First-principles data

AlB2-type ScB$_2$; LDA; frequency of the lowest Γ-point optical mode (negative values denote imaginary frequencies): 435.3 1/cm
SrIr$_2$In$_2$ (space group I4/mmm, No. 139); BEEF-vdW; frequency of the lowest Γ-point optical mode (negative values denote imaginary frequencies): 73.69 1/cm
C$_{20}$H$_6$F$_{10}$N$_2$ (space group P-1, No. 2); HSE; calculated lowest direct bandgap: 2.64 eV; calculated band gap including spin-orbit coupling: 2.53 eV
Zr$_7$Sn$_{15}$TaTcO$_{48}$ (space group P1, No. 1); r²SCAN (remark: the magnetic order is undecided); net magnetic moment μ: 0.06 μ_B/atom
NaAg$_2$ICl$_8$ (space group P2/m, No. 10); r2SCAN+rVV10; sodium electric field gradient (V$_{zz}$): 1.70 ×10²¹ V/m²; EFG asymmetry parameter η at the Na site: 0.04; absolute value of the nuclear quadrupole coupling constant of sodium: 4.27 MHz; maximum sodium nuclear quadrupole resonance (NQR) frequency: 2.13 MHz; silver electric field gradient (V$_{zz}$): -5.98 ×10²¹ V/m²; EFG asymmetry parameter η at the Ag site: 0.57
CoNi$_4$Rh$_2$Ir (space group P2/m, No. 10); r²SCAN; cobalt electric field gradient (V$_{zz}$): 3.17 ×10²¹ V/m²; absolute value of the nuclear quadrupole coupling constant of cobalt: 32.2 MHz; maximum cobalt nuclear quadrupole resonance (NQR) frequency: 6.87 MHz
CoNiAl$_2$ (space group Pmma, No. 51); r2SCAN-L; D(E) averaged from about 0.2 eV below to about 0.2 eV above E$_F$: 0.573 states/eV per atom
Sc6VBi2 (space group P-62m); r2SCAN+SOC; local orbital moment on V for spin quantisation along the c axis: -0.022 Bohr magnetons; m$_{orb}$(V) for M ∥ a: -0.025 Bohr magnetons
GaAl3N4 (space group Cm), (010) surface; r²SCAN; surface formation energy: 2.37 J m⁻²
TiNiGe (space group Pnma, No. 62); PET-OMAD-S (machine-learned potential); G$_{Hill}$: 85.46 GPa; Young's modulus (Voigt–Reuss–Hill average): 217.8 GPa; ν$_{VRH}$: 0.274; isotropic aggregate V$_P$: 6.114 km/s; aggregate shear-wave velocity V$_S$: 3.409 km/s; Θ$_D$ (elastic): 474.7 K
In$_3$BiTa$_4$O$_{16}$ (space group P1, No. 1); r2SCAN+D3(BJ)-ATM (remark: doubtful: it includes the strain energy of another functional's geometry); formation energy per atom: -2.56 eV/atom
(10-10) KAuF$_6$ surface (space group R-3m, No. 166), outermost layer F, subsurface 2 F and KAu; r²SCAN; energy of occupied surface states above the valence band maximum: 0.10 eV; azimuthally averaged tensile surface stress: 0.2 N/m
Ba3TiS5 (space group I4/mcm), electrons; HSE06+SOC; absolute Seebeck coefficient S(T = 300 K) at doping level N = 1e+18 cm⁻³: -580 μV/K; absolute Seebeck coefficient S(T = 300 K) at doping level N = 1e+19 cm⁻³: -383 μV/K; absolute Seebeck coefficient S(T = 300 K) at doping level N = 1e+20 cm⁻³: -204 μV/K; absolute Seebeck coefficient S(T = 300 K) at doping level N = 1e+21 cm⁻³: -71 μV/K
HgZnTe2 (space group R3m); HSE; atomic volume: 32.1 Å3/atom
Mn$_2$Co$_6$C (space group Fm-3m, No. 225); r²SCAN; μ_Mn: 3.54 Bohr magnetons; μ_Co: 1.23 Bohr magnetons; μ_C: -0.11 Bohr magnetons
Cs$_4$H$_4$SeS$_3$ (space group Cm, No. 8); r²SCAN (remark: doubtful: the cell and its end members may not have kept one structure); mixing energy relative to CsHS and CsHSe in the P21/m structure: 1.729 meV per atom
MgZnS2 (space group P-4m2), Li on Mg's site; r2SCAN with HSE06 band edges; zero-phonon transition energy for electron capture by the q = 0 defect: 2.92 eV; Franck–Condon shift for electron capture at charge 0: 0.58 eV; mean phonon energy of the q → q − 1 electron-capture transition with q = 0: 32 meV; lower bound on the Huang–Rhys factor S for electron capture in charge state 0: 18.2; classical barrier height E$_b$ for radiationless electron capture at defect charge 0: 2.37 eV; emission maximum assuming radiative electron capture by a center of charge 0: 2.34 eV
NpSe$_3$ (space group P2$_1$/m, No. 11); r2SCAN+rVV10; ρ$_{calc}$: 7.26 g/cm³; ΔE vs. competing phases: 14 meV per atom; cohesive energy (E$_{coh}$): 4.49 eV/atom; total density of states (TDOS) at E$_F$: 0.10 per eV per atom
SrCaMgP$_2$ (space group Cmc2$_1$, No. 36), electron carriers; HSE06+SOC; absolute Seebeck coefficient S(T = 600 K) at doping level N = 1e+18 cm⁻³: -486 μV/K; absolute Seebeck coefficient S(T = 600 K) at doping level N = 1e+19 cm⁻³: -290 μV/K; absolute Seebeck coefficient S(T = 600 K) at doping level N = 1e+20 cm⁻³: -121 μV/K; absolute Seebeck coefficient S(T = 600 K) at doping level N = 1e+21 cm⁻³: -50 μV/K
Ag$_2$SnGeBr$_6$ (space group R3, No. 146), $\mathrm{I_{Br}}$ defect (site 1 of 2), substituted fraction x = 1/18; PET-OMAD-S (machine-learned potential); ΔE$_{sub}$: 0.29 eV
CaZnAs (space group C2/m, No. 12); r²SCAN; electron DOS effective mass: 1.7 mₑ; effective density of states for electrons at T = 300 K: 5.4e+19 cm⁻³; splitting between the lowest and second-lowest conduction bands: 0.50 eV; hole effective mass: 0.28 mₑ; m$_{dh}$*: 0.57 mₑ; effective valence band density of states (300 K): 1.1e+19 cm⁻³
NdTb$_3$S$_6$ (space group P2$_1$/m, No. 11); r2SCAN shifted to the HSE06 gap (remark: 4f levels left out); calculated blueshift of the absorption onset from the bandgap: 0.63 eV; direct absorption onset at α = 10 μm⁻¹: 3.72 eV; direct contribution to the absorption coefficient at 589 nm: 0.041 per μm; maximum theoretical PV efficiency for a 0.5-micrometer-thick absorber (direct absorption only): 10.3 %
ordered Mg$_{0.5}$Zn$_{0.5}$Se (space group P-4m2, No. 115), $\mathrm{Al_{Zn}}$ defect; r2SCAN+rVV10 with HSE06 band edges (remark: further charges may be stable); (+1/0) donor level above the valence band: 2.90 eV; (+1/0) donor level below the conduction band: 0.04 eV
FeNi$_2$Cu (space group P4/mmm, No. 123), double counting: fixed, bands: r2scan, kelvin: 600; r2SCAN+DMFT at 600 K with a fixed double counting; magnetic-ion character at the poorer band edge in DMFT, set to 0 if gapless or if a wide band determines the gap: 0.00 %; average long-lived magnetic moment of the Fe atoms from DMFT: 2.53 Bohr magnetons
(130) AgCdGaTe$_3$ surface (space group C222$_1$, No. 20); r2SCAN+rVV10; surface ionization potential (IP): 5.33 eV
AgCu$_2$PS$_4$ (space group I-42m, No. 121), $\mathrm{N_{S}}$ defect; r2SCAN with HSE06 band edges (remark: further charges may be stable); unpaired electron count at charge 0: 1; unpaired electron count at charge -1: 0.00
Zr$_2$AgGa (space group Fm-3m, No. 225); r²SCAN; 450 nm reflectance: 47 %; 550 nm reflectance: 53 %; 633 nm reflectance: 56 %; 650 nm reflectance: 56 %
InSiSe3 (space group P-31m); r2SCAN+rVV10 shifted to the HSE06 gap; long-wavelength index of refraction: 2.81; electronic dielectric constant: 7.92; refractive index at a wavelength of 589 nm: 3.18; long-wavelength birefringence: 0.247; optical birefringence at 589 nm: 0.345; direct absorption onset at α = 1 μm⁻¹: 2.35 eV
Cu$_3$TiS$_4$ (space group P-43m, No. 215); r²SCAN; net magnetization: 0.059 T; DOS spin polarization at E$_F$: -60 %
wolframite-type ScNbO$_4$ (space group P2/c, No. 13); r²SCAN; specific heat capacity at constant volume c$_V$ (T = 298 K): 0.554 kJ/(kg K)
Ti$_6$CrFe$_5$ (space group Immm, No. 71); r²SCAN; μ_Cr: 2.40 Bohr magnetons
NbW$_3$Mo (space group Fmm2, No. 42), 4 GPa; PET-OMat-S (machine-learned potential); atomic volume: 16.2 Å3/atom